At the a calculation of masses (PBEsol's bands fitted to HSE06's, with spin-orbit coupling) level, RbGeBr3 [R3m, #160] (carriers: electrons) shows a HSE06 conduction-band effective mass in the light-mass direction of 0.20 m_0, a me* (HSE06, heaviest direction) of 0.30 m_0, an n-type DOS effective mass md* at the HSE06 level of 0.22 m_0, an assured DOS mass md* for electrons from HSE06 of 0.22 m_0, an electron complexity factor (HSE06) of 0.8 and an assured electron complexity factor (HSE06) of 0.8.